Calculated properties

compound; space group; system; theory; remark; result
trithallium lead pentabromide (Tl3PbBr5); P212121, no. 19; -; DFT-HSE06; -; computed energy band gap 3.7 eV
GaB3Sb2As2; Cm, no. 8; uniaxial strain ∥ [010]: -2%; DFT-r2SCAN; doubtful: differences from other cells or methods may come from unequal k-meshes, smearings or other settings; lowest ω_opt(Γ) (< 0 if imaginary) 41.33 cm^-1
Ni2Fe4Sc2YSi6; I4/mmm, no. 139; -; DFT-r2SCAN; -; "maximum local magnetic moment 2.54 μ_B; magnetization 0.54 T; Fermi-level spin polarization magnitude 12 %; energy advantage of parallel spin alignment over the best alternative arrangement 8 meV per magnetic atom"
LaAgSnTe3 (lanthanum silver tin telluride); P21/m, no. 11; p-type conduction; r²SCAN + SOC; The undoped crystal's own electrons and holes change the coefficient by 10 μV/K or more up to 10¹⁸ per cm³ at 900 K, and the second set's often at heavier doping and lower temperature too. Those values hang on the gap, and on giving electrons and holes the same relaxation time. r2SCAN usually makes a gap too narrow. HSE06 gives these bands a gap of 1.11 eV; "S at carrier concentration 1e+18 cm⁻³ and T = 600 K 487 μV K⁻¹; S at carrier concentration 1e+19 cm⁻³ and T = 600 K 292 μV K⁻¹; S at carrier concentration 1e+20 cm⁻³ and T = 600 K 128 μV K⁻¹"
Ni-Pt-Al compound Ni3PtAl4; P4/mmm, no. 123; -; phonons alone in r²SCAN, at 300 K; -; electron mean free path λ at room temperature (r2SCAN) 12.0 nm
SmCrS3; Pnma; -; r²SCANh; 4f levels left out; "band gap calculated with the r2SCANh hybrid functional 1.15 eV; ΔEg (smallest vertical gap minus band gap, r²SCANh) 0.00 eV"
BiAlTeCl4; I-4; -; DFT-r2SCAN; -; net spin moment 0.0 μ_B/atom
Ca2RuInN (calcium ruthenium indium nitride); P4/mmm, no. 123; -; DFT-r2SCAN; -; "Ca-site Vzz 3.37 ×10²¹ V/m²; quadrupole asymmetry parameter for calcium 0.94; magnitude of the Ca quadrupole coupling constant 3.33 MHz; Ca NQR frequency ν_NQR (highest line) 0.645 MHz; Ru-site Vzz -14.6 ×10²¹ V/m²; quadrupole asymmetry parameter for ruthenium 0.00"
BaBi4Te4 (barium bismuth telluride); P-3m1, no. 164; -; r²SCAN+rVV10; -; formation enthalpy -0.6 eV per atom
CuMnO3; P-1; -; r²SCAN+U; -; average volume per atom 10 Å3/atom
Zn2HfO4 (zinc hafnium oxide); C2/m, no. 12; -; DFT-r2SCAN; -; "Bader partial charge averaged over Zn sites 1.32 e; Bader partial charge averaged over Hf sites 2.73 e; Bader partial charge averaged over O sites -1.34 e"
Y3Ni4In7; C2/m; -; DFT-r2SCAN; -; "distance between the nearest nickel and indium atoms 2.57 Å; distance between the nearest yttrium and nickel atoms 3.08 Å"